First-principles data

Q: What does DFT-r2SCAN give for Pd₂AgCsF₆ [Pmn2₁, orthorhombic]?
A: The cell volume (20 atoms) is 309.8 Å³.

Q: What does DFT (LDA) give for cubic LaAlO3 [Pm-3m]?
A: The cell volume (Z = 1) is 52.51 Å³ and the volume per atom is 10.50 Å³.

Task: estimate the DFT-r2SCAN result for tetragonal OsCoSr₂O₆.
Answer: cell volume (Z = 2) 241.2 Å³

Task: estimate the vdW-DF2 result for RuLuCsH₆ [F4̄3m, cubic].
Answer: cell volume (36 atoms) 487.7 Å³

Q: What does DFT-r2SCAN give for CsSe [P6₃/m, hexagonal]?
A: The cell volume is 511.4 Å³ and the number of atoms in the cell is 12.

Task: estimate the DFT-PBEsol result for ordered Cd₀.₇₅Hg₀.₂₅Se₀.₅S₀.₂₅Te₀.₂₅ [Cm, monoclinic].
Answer: cell volume 460.5 Å³ and number of atoms in the cell 16

Q: What does HSE06+D3(BJ) give for ZrHf₂S₂Se₂Te₂ [C2/m, monoclinic]?
A: The cell volume (Z = 2) is 447.1 Å³ and the volume per atom is 24.84 Å³.

Q: What does SevenNet-l3i5 (machine-learned potential) give for Bi₂SnPb [P3m1, trigonal] (remark: doubtful: it relaxed to a cell whose proportions differ from the given one's by over 8%)?
A: The cell volume (Z = 1) is 176.1 Å³ and the volume per atom is 44.04 Å³.